Mo4N3(201) [C2/m] by r2SCAN → work function 4.2 eV
Ca2Eu2In2N [I41/amd], (001) surface by r2SCAN → work function 3.2 eV
Sc6Ni2Pd [Immm], (010) surface, no spin by r2SCAN → work function 2.9 eV
CuNi3(0001) [P-6m2], terminated by Ni over Ni and Ni by r2SCAN → work function 4.9 eV
RhFeSrAs2(100) [I-4m2], 6.0 Å thick by r²SCAN+rVV10 → work function 3.8 eV
BiNbTi2(100) [P4/mmm], terminated by 2 Ti over NbBi by r2SCAN → work function 3.5 eV
Ga2LaSi2(10-11) [P-3m1], 13.0 Å thick by HSE06 → work function 3.7 eV
Co9Si4B2 [I-42m], (001) surface, ending in CoB (out of CoB2) over 2 Si by r2SCAN → work function 4.9 eV
PdCoLaP2(110) [P4/nmm], 6.2 Å thick by PBEsol → work function 3.9 eV
AuLi3(111) [Fm-3m], terminated by Li over Au by r2SCAN → work function 2.5 eV
Sn6NiTm2(001) [Cmmm], terminated by half a plane of Tm2Sn2 over NiSn4 by r2SCAN → work function 3.5 eV
Na4F(01-12) [R-3m] by r2SCAN → work function 2.6 eV
AlZnHf(010) [Cmmm] by r2SCAN → work function 4.0 eV
In4AgMg5(001) [P4/mmm], terminated by half a plane of Mg over In, Mg, In, Mg and Ag by r2SCAN → work function 3.4 eV
Sr2Au4GaSi3 [P-4m2], (001) surface, ending in Sr over Si by r2SCAN → work function 2.5 eV
PdY2Si3(001) [Fmmm], terminated by 2 Y over PdSi by r2SCAN → work function 2.8 eV
Ni4Pd, (100)-oriented film, approx. thickness: 7 Å, orientation: {211} (parent cubic basis), substitution: Co for outermost Ni by N12 → work function 4.4 eV
AlGaSr(10-10) [P-6m2], terminated by Sr over Ga by r2SCAN → work function 2.6 eV
Gd5S7 [C2/m], (101) surface by r²SCAN+rVV10 → work function 3.9 eV
Ta6Ag2N5(0001) [P-3m1] by LDA → work function 4.7 eV
Pt2NiTa(112) [I4/mmm], non-spin-polarized by r2SCAN → work function 5.1 eV
Cd4NaAs3(0001) [R-3m] by r2SCAN → work function 2.7 eV
TiVN2 [P4/mmm], (001) surface, ending in VN over TiN by r2SCAN → work function 3.1 eV
SnIrLu(10-10) [P-62m], 12.9 Å thick by PBEsol → work function 3.8 eV